First-principles data

r2SCAN run on Br3La2N in C2/c finished: unit cell volume (Z = 4) = 666.0 Å³, volume per atom = 27.75 Å³